Calculated properties

We ran r2SCAN on Zn₂Mg₂SO₃ in Cm and found that its average distance between S and its 4 nearest neighbours is 2.285 angstrom and its average distance between O and its 4 nearest neighbours is 2.010 angstrom.